crystal  symmetry  case  theory  remark  result
ordered Mg0.75Zn0.25O  Cm  Co_i  the study of a defect in DD-RSH-CAM (with r2SCAN's lattice and size correction)  -  donor ionisation energy E_C − E_D calculated with DD-RSH-CAM 0.34 eV; DD-RSH-CAM acceptor ionisation energy of the defect, measured from the valence band edge 6.40 eV; distance of the deepest charge transition level from the closer band edge, calculated with DD-RSH-CAM 0.86 eV
ordered Mg0.25Zn0.75S  P-43m  Li_Zn  the study of a defect in DD-RSH-CAM (with r2SCAN's lattice and size correction)  -  donor ionisation energy E_C − E_D calculated with DD-RSH-CAM 3.43 eV; DD-RSH-CAM acceptor ionisation energy of the defect, measured from the valence band edge 0.92 eV; distance of the deepest charge transition level from the closer band edge, calculated with DD-RSH-CAM 0.92 eV
CdAl2SnN4  Pc  N vacancy  a hydrogen-like model (on r2SCAN+rVV10's band mass)  a hydrogen-like estimate  donor ionisation energy E_C − E_D calculated with DD-RSH-CAM 0.03 eV